Crystal	Space group	Theory	Remark	Result
SrP	Fm3̄m, no. 225	r²SCAN	-	crystallographic density Dx 3.296 g/cc; mean nearest-neighbour (NN) spacing 3.103 Å; unit cell dimension a 6.206 Å; closest interatomic contact involving strontium 3.103 Å
NiBiSe	P2₁3, no. 198	r2SCAN+rVV10	-	crystallographic density Dx 9.69 g/cc; formation energy with respect to competing phases -1 meV/atom; atomization energy per atom 3.64 eV per atom; electronic DOS g(EF) 0.46 per eV per atom
LaKTe₂	R3̄m, no. 166	r2SCAN+rVV10	-	crystallographic density Dx 4.69 g/cc; formation energy with respect to competing phases -90 meV/atom; atomization energy per atom 4.28 eV per atom
La4Y3	Immm	r²SCAN	-	crystallographic density Dx 5.34 g/cc
perovskite PdLaO₃	-	r²SCAN	-	crystallographic density Dx 7.49 g/cc; formation energy with respect to competing phases 41 meV/atom; atomization energy per atom 5.46 eV per atom; electronic DOS g(EF) 0.33 per eV per atom
non-crystalline Ge₃₇Sb₅Se₅₈	-	r2SCAN+rVV10	a learned potential made the glass	mass density ρm 4.62 g/cc
AuLaSb₂	P4/nmm, no. 129	r2SCAN+rVV10	-	crystallographic density Dx 9.23 g/cc; formation energy with respect to competing phases 30 meV/atom; atomization energy per atom 4.28 eV per atom; electronic DOS g(EF) 0.24 per eV per atom
Al₂IrFe	Fm3̄m, no. 225	r²SCAN	-	crystallographic density Dx 9.87 g/cc; formation energy with respect to competing phases 40 meV/atom; atomization energy per atom 5.38 eV per atom; electronic DOS g(EF) 0.57 per eV per atom
AuSb₂P	Pmm2, no. 25	r²SCAN	-	crystallographic density Dx 8.49 g/cc
non-crystalline Sb₃₂S₆₈	-	r2SCAN+rVV10	a learned potential made the glass	mass density ρm 3.77 g/cc
ordered K₀.₅Na₁.₅Te	P4̄m2, no. 115	r²SCAN	-	crystallographic density Dx 2.825 g/cc; mean nearest-neighbour (NN) spacing 3.236 Å; unit cell dimension a 5.325 Å; unit-cell parameter c 7.532 Å; average Te-site bond length (8 nearest neighbors) 3.263 Å
NiCoMg	Amm2, no. 38	r²SCAN	-	crystallographic density Dx 6.03 g/cc; formation energy with respect to competing phases 27 meV/atom; atomization energy per atom 3.77 eV per atom; electronic DOS g(EF) 0.62 per eV per atom